Calculated properties

| Formula | Space group | Functional | Cell volume per atom [A^3/atom] |
|---|---|---|---|
| RbZnNpS₃ | Cmcm, No. 63 | r2SCAN+rVV10 | 26.4 |
| BaAg₈As₄ | I4/m, No. 87 | DFT (r2SCAN) | 21.2 |
| Cu₄OF₅ | Pmn2₁, No. 31 | DFT (r2SCAN) | 11.6 |
| Nb5GaSi2 | I4/mcm | DFT (r2SCAN) | 16.3 |